r2SCAN meta-GGA run on SnPb2MgS4 (P2/m) finished: conventional cell volume = 191.0 Å³, number of formula units Z = 1
r²SCAN+U run on Nb3W(PO4)6 (R3) finished: conventional cell volume (hexagonal axes) = 1463 Å³, number of formula units Z = 3
r2SCAN meta-GGA run on beta-KSiH3 (Pnma) finished: conventional cell volume (20 atoms) = 319.8 Å³
PET-OMat-S (machine-learned potential) run on AlGa2In3N6 (P3m1) finished: conventional cell volume (12 atoms) = 164.2 Å³
PET-MAD-S 1.6 (machine-learned potential) run on Al3GaAs2N6 (P3m1) finished: conventional cell volume (12 atoms) = 150.3 Å³, volume per atom = 12.52 Å³
MS2 run on Mg2SrN2 (P-3m1) finished: conventional cell volume (5 atoms) = 71.43 Å³, volume per atom = 14.29 Å³
r2SCAN meta-GGA run on Co5NbTi4 (P4/mmm) finished: conventional cell volume (10 atoms) = 136.1 Å³, volume per atom = 13.61 Å³
r²SCAN+SOC run on Ga3PtTa2 (R-3m) finished: conventional cell volume (hexagonal axes, 18 atoms) = 277.0 Å³
DFT (PBE) run on L12 lanthanum tristannide (Pm-3m) finished: conventional cell volume = 111.3 Å³, number of atoms in the cell = 4
optB88-vdW run on CuAg2RbS2 (I4/mmm) finished: conventional cell volume = 300.5 Å³, number of atoms in the cell = 12
PET-MAD-S 1.6 (machine-learned potential) run on WVTiN3 (Amm2) finished: conventional cell volume (Z = 2) = 113.3 Å³, volume per atom = 9.438 Å³
r2SCAN meta-GGA run on Sn3Ni8Mn5 (R-3m) finished: conventional cell volume (hexagonal axes) = 641.3 Å³, number of formula units Z = 3, volume per atom = 13.36 Å³
r²SCAN+rVV10 run on Ga2Pt2ScSr (P-3m1) finished: conventional cell volume = 122.2 Å³, number of formula units Z = 1, volume per atom = 20.37 Å³
r2SCAN meta-GGA run on Na (elemental sodium) (P42/mnm) finished: conventional cell volume = 1142 Å³, number of atoms in the cell = 30
BLYP run on Sn4PtIrSr2 (Amm2) finished: conventional cell volume (16 atoms) = 432.5 Å³
HISS run on Pt6CrTa (P-6m2) finished: conventional cell volume = 121.5 Å³, number of formula units Z = 1, volume per atom = 15.19 Å³
GAM run on ULi4Na2O6 (P-3m1) finished: conventional cell volume = 180.8 Å³, number of formula units Z = 1
r2SCAN meta-GGA run on GdNiSi (Pnma) finished: conventional cell volume = 207.0 Å³, number of atoms in the cell = 12
DFT-LDA run on B2 WMo (Pm-3m) finished: conventional cell volume = 30.36 Å³, number of formula units Z = 1, volume per atom = 15.18 Å³
vdW-DF3-opt1 run on Hf2N2Se (P-3m1) finished: conventional cell volume = 74.22 Å³, number of atoms in the cell = 5
DFT (PBE) run on AgBi3Te3S2 (C2/m) finished: conventional cell volume (36 atoms) = 1120 Å³
DFT (PBEsol) run on PbGe3Si4C4Sn4 (C2) (remark: doubtful: it relaxed to a cell whose proportions differ from the given one's by over 8%) finished: conventional cell volume = 591.7 Å³, number of atoms in the cell = 32
r²SCAN+U run on Y2FeIrO7 (Imma) finished: conventional cell volume (44 atoms) = 522.3 Å³, volume per atom = 11.87 Å³
r²SCAN+rVV10 run on AlLi3Sb2 (Ibam) finished: conventional cell volume (Z = 4) = 519.1 Å³, volume per atom = 21.63 Å³